DFT results

compound  symmetry  theory  result
Hf2TaGe2  #127  BEEF-vdW  unit cell volume 181.2 Å³; number of atoms in the cell 10; volume per atom 18.12 Å³
Yb3Ga2As2S2  #166  r2SCAN  unit cell volume (hexagonal axes) 595.4 Å³; number of formula units Z 3
SMoO6  #127  r2SCAN  unit cell volume 171.3 Å³; number of atoms in the cell 16
orthorhombic cadmium metatitanate  #62  PBEsol  unit cell volume (20 atoms) 218.8 Å³
SrCaTeSe  #62  r2SCAN+rVV10  unit cell volume (16 atoms) 501.0 Å³; volume per atom 31.31 Å³
face-centered cubic gold  -  EAM (force field)  unit cell volume (4 atoms) 67.92 Å³
thortveitite-type Sc2Ge2O7  C2/m  r2SCAN  unit cell volume (Z = 2) 274.8 Å³; volume per atom 12.49 Å³
C4H3F2N  #61  LDA  unit cell volume (Z = 8) 734.0 Å³
LiBe2GaSe4  #82  HSE06  unit cell volume (Z = 2) 314.6 Å³
Ruddlesden–Popper Ba3Zr2O7  -  MACE-MPA-0 (machine-learned potential)  unit cell volume 400.9 Å³; number of atoms in the cell 24
Sr2AuO4  #139  MACE-MPA-0 (machine-learned potential)  unit cell volume (14 atoms) 214.4 Å³
TlCuSnN2  #115  LDA  unit cell volume 85.09 Å³; number of formula units Z 1
Ga3PSb2  #44  PBE  unit cell volume 319.4 Å³; number of atoms in the cell 12
La3Pd2Tl3  #189  r2SCAN+rVV10  unit cell volume 211.7 Å³; number of formula units Z 1; volume per atom 26.46 Å³
TiVGe2Si2  #22  r2SCAN+SOC  unit cell volume 339.4 Å³; number of formula units Z 4; volume per atom 14.14 Å³
O3-NaCrO2  R-3m  r2SCAN+rVV10  unit cell volume (hexagonal axes) 120.0 Å³; number of formula units Z 3
Mg3Sc4Al  P4/mmm  PET-MAD-S 1.6 (machine-learned potential)  unit cell volume (Z = 1) 177.6 Å³
RbNaPbCl6  P312  r2SCAN+rVV10  unit cell volume (9 atoms) 287.7 Å³
lithium metagallate (LiGaO2)  #166  LDA  unit cell volume (hexagonal axes) 124.7 Å³; number of atoms in the cell 12
cubic germanium(II) selenide  -  LDA  unit cell volume (8 atoms) 167.8 Å³; volume per atom 20.97 Å³
Re2Te3S  #2  r2SCAN+rVV10  unit cell volume (12 atoms) 287.9 Å³; volume per atom 23.99 Å³
B2 PdAl  #221  LDA  unit cell volume 27.59 Å³; number of formula units Z 1; volume per atom 13.79 Å³
Ba2CdTe3  Pnma  r2SCAN+rVV10  unit cell volume (24 atoms) 897.1 Å³
CoCuAl  #107  PET-OMat-S (machine-learned potential)  unit cell volume (6 atoms) 71.65 Å³